tetragonal BaIrInGe in P4/nmm by r2SCAN meta-GGA => unscreened free-carrier plasma energy ħω_p 4.68 eV, lowest bare plasma energy over all polarisations 1.22 eV, ħω of the lowest plasmon 10.41 eV, plasmonic quality factor −ε_1/ε_2 at 633 nm 0.37, solar absorptance at zero transmittance 43 %, luminous transmittance T_lum for a 10 nm thin film 42 %
tetragonal Y₂Pd₄CuGa₃ in P4̄m2 by r2SCAN meta-GGA => unscreened free-carrier plasma energy ħω_p 4.51 eV, lowest bare plasma energy over all polarisations 3.77 eV, ħω of the lowest plasmon 12.95 eV, plasmonic quality factor −ε_1/ε_2 at 633 nm 0.95, solar absorptance at zero transmittance 34 %, luminous transmittance T_lum for a 10 nm thin film 42 %
Ca2PtAu3Ge4 in P-4m2 by r2SCAN meta-GGA => unscreened free-carrier plasma energy ħω_p 5.17 eV, lowest bare plasma energy over all polarisations 4.12 eV, ħω of the lowest plasmon 13.77 eV, plasmonic quality factor −ε_1/ε_2 at 633 nm 0.73, solar absorptance at zero transmittance 35 %, luminous transmittance T_lum for a 10 nm thin film 42 %
rhombohedral SrZrSb₂ in R3̄m by r²SCAN+rVV10 => unscreened free-carrier plasma energy ħω_p 2.40 eV, lowest bare plasma energy over all polarisations 1.98 eV, ħω of the lowest plasmon 14.56 eV, solar absorptance at zero transmittance 58 %, luminous transmittance T_lum for a 10 nm thin film 51 %, energy width ΔE of the hyperbolic window 0.00 eV
TaPd5As in P4/mmm by r2SCAN meta-GGA => unscreened free-carrier plasma energy ħω_p 2.69 eV, ħω of the lowest plasmon 21.26 eV, solar absorptance at zero transmittance 44 %, luminous transmittance T_lum for a 10 nm thin film 17 %, energy width ΔE of the hyperbolic window 0.00 eV, avg. Im ε_inter for λ from 800 to 2500 nm 32
Ca3Au4Zn4 in Immm by r2SCAN meta-GGA => unscreened free-carrier plasma energy ħω_p 4.93 eV, lowest bare plasma energy over all polarisations 4.54 eV, ħω of the lowest plasmon 8.18 eV, plasmonic quality factor −ε_1/ε_2 at 633 nm 1.4, solar absorptance at zero transmittance 26 %, luminous transmittance T_lum for a 10 nm thin film 40 %
monoclinic LaNiGa₁₁ in C2/m by r2SCAN meta-GGA => unscreened free-carrier plasma energy ħω_p 5.47 eV, lowest bare plasma energy over all polarisations 4.94 eV, ħω of the lowest plasmon 13.76 eV, plasmonic quality factor −ε_1/ε_2 at 633 nm 0.71, solar absorptance at zero transmittance 23 %, luminous transmittance T_lum for a 10 nm thin film 11 %
orthorhombic Zr₂GaTe in Cmcm by r²SCAN+rVV10 => unscreened free-carrier plasma energy ħω_p 3.03 eV, lowest bare plasma energy over all polarisations 2.21 eV, ħω of the lowest plasmon 17.15 eV, solar absorptance at zero transmittance 53 %, luminous transmittance T_lum for a 10 nm thin film 33 %, energy width ΔE of the hyperbolic window 0.00 eV
orthorhombic BaMg₅Ge₂ in Immm by r2SCAN meta-GGA => unscreened free-carrier plasma energy ħω_p 1.88 eV, lowest bare plasma energy over all polarisations 1.60 eV, ħω of the lowest plasmon 11.29 eV, solar absorptance at zero transmittance 46 %, luminous transmittance T_lum for a 10 nm thin film 17 %, energy width ΔE of the hyperbolic window 0.00 eV
tetragonal YPd₁₄Au in P4/mmm by r2SCAN meta-GGA => unscreened free-carrier plasma energy ħω_p 4.40 eV, lowest bare plasma energy over all polarisations 3.91 eV, plasmonic quality factor −ε_1/ε_2 at 633 nm 0.68, solar absorptance at zero transmittance 30 %, luminous transmittance T_lum for a 10 nm thin film 25 %, energy width ΔE of the hyperbolic window 0.00 eV
L10 CuAu in P4/mmm by r2SCAN meta-GGA => unscreened free-carrier plasma energy ħω_p 8.78 eV, lowest bare plasma energy over all polarisations 8.53 eV, plasmonic quality factor −ε_1/ε_2 at 633 nm 1.3, solar absorptance at zero transmittance 21 %, luminous transmittance T_lum for a 10 nm thin film 42 %, energy width ΔE of the hyperbolic window 0.00 eV
hexagonal Hf₆NiAs₂ in P6̄2m by r2SCAN meta-GGA => unscreened free-carrier plasma energy ħω_p 3.44 eV, lowest bare plasma energy over all polarisations 1.78 eV, ħω of the lowest plasmon 18.71 eV, plasmonic quality factor −ε_1/ε_2 at 633 nm 0.07, solar absorptance at zero transmittance 45 %, luminous transmittance T_lum for a 10 nm thin film 25 %
cubic Ca₁₂Ag₆Sn in Im3̄ by r2SCAN meta-GGA => unscreened free-carrier plasma energy ħω_p 1.81 eV, ħω of the lowest plasmon 10.11 eV, plasmonic quality factor −ε_1/ε_2 at 633 nm 0.57, solar absorptance at zero transmittance 36 %, luminous transmittance T_lum for a 10 nm thin film 38 %, avg. Im ε_inter for λ from 800 to 2500 nm 41
orthorhombic Sc₂WRu₃ in Cmmm by r2SCAN meta-GGA => unscreened free-carrier plasma energy ħω_p 4.07 eV, lowest bare plasma energy over all polarisations 3.09 eV, ħω of the lowest plasmon 12.25 eV, solar absorptance at zero transmittance 43 %, luminous transmittance T_lum for a 10 nm thin film 14 %, energy width ΔE of the hyperbolic window 0.00 eV
cubic TaNbMoMn in F4̄3m by r2SCAN meta-GGA => unscreened free-carrier plasma energy ħω_p 5.68 eV, ħω of the lowest plasmon 11.04 eV, solar absorptance at zero transmittance 39 %, luminous transmittance T_lum for a 10 nm thin film 14 %, avg. Im ε_inter for λ from 800 to 2500 nm 39
CoPd3 in I4/mmm by r2SCAN meta-GGA => unscreened free-carrier plasma energy ħω_p 5.56 eV, lowest bare plasma energy over all polarisations 4.78 eV, ħω of the lowest plasmon 7.70 eV, plasmonic quality factor −ε_1/ε_2 at 633 nm 0.57, solar absorptance at zero transmittance 29 %, luminous transmittance T_lum for a 10 nm thin film 19 %